Simulation summary

crystal; space group; system; theory; DOS within ~0.4 eV of EF [states/eV per atom]
LaTiPO; P4/nmm; Y substituting for La, 1 in 8; HSE06; 0.328
Rh3ScB; Pm-3m; neutral B vacancy (V_B), 35-atom cell; HISS; 0.432
Au4RhMg2; I4/mmm; neutral Rh vacancy (V_Rh), 28-atom cell; PBEsol; 0.335
Ag2SrLi2P2; R-3m; -; MS-B86bl; 0.099